{"formula": "Ti2Au3", "sg": "#12", "xc": "HSE06", "remark": "doubtful", "cell volume V (10 atoms) [Å³]": 170.1}
{"formula": "Ag2Cu5", "sg": "#166", "xc": "SevenNet-l3i5 (machine-learned potential)", "volume of the conventional unit cell (hexagonal axes, Z = 3) [Å³]": 288.6}
{"formula": "1T-nickel ditelluride", "sg": "#164", "xc": "rVV10", "unit cell volume (Z = 1) [Å³]": 72.04}
{"formula": "BaLa2ZnO5", "sg": "#140", "xc": "r2SCAN", "unit cell volume (36 atoms) [Å³]": 552.6}
{"formula": "CsKSnCl6", "sg": "#216", "xc": "PBE", "unit cell volume (36 atoms) [Å³]": 1163, "volume per atom [Å³]": 32.32}
{"formula": "Sb2TeO6", "sg": "#41", "xc": "MACE-MPA-0+D3(BJ) (machine-learned potential)", "cell volume (36 atoms) [Å³]": 504.2}
{"formula": "TiSiN2O", "sg": "#9", "xc": "PBEsol", "unit cell volume (20 atoms) [Å³]": 282.3}
{"formula": "SrHfCu8Ge2", "sg": "#65", "xc": "PET-OMAD-S (machine-learned potential)", "volume of the unit cell (Z = 2) [Å³]": 348.0}
{"formula": "Pd3Zn10", "sg": "#121", "xc": "r2SCAN", "unit cell volume [Å³]": 740.0, "number of atoms in the cell": 52}
{"formula": "carbon diselenide", "sg": "#205", "xc": "r²SCAN+D3(BJ)", "unit cell volume [Å³]": 359.5, "number of atoms in the cell": 12}
{"formula": "Bi2RuAlO6", "sg": "#148", "xc": "MACE-MPA-0 (machine-learned potential)", "volume of the conventional unit cell (hexagonal axes, 30 atoms) [Å³]": 362.0}
{"formula": "Cd2Zn2Se3Te", "sg": "P3m1", "xc": "PBEsol", "cell volume [Å³]": 211.8, "number of formula units Z": 1, "volume per atom [Å³]": 26.48}